DFT results

r²SCAN run on hexagonal K2Mo3Se3 (P-6m2, no. 187) finished: cell volume (Z = 2) = 393.0 Å³
r²SCAN run on monoclinic O4SnV (C2/m, no. 12) finished: volume of the unit cell = 279.1 Å³, number of formula units Z = 4
HSEsol run on monoclinic Ga3HfN3Zr5 (Cm, no. 8) finished: volume of the unit cell (24 atoms) = 374.5 Å³, volume per atom = 15.60 Å³
optB88-vdW run on Ga3AlSb2As2 (Pm) finished: cell volume V = 215.5 Å³, number of atoms in the cell = 8, volume per atom = 26.94 Å³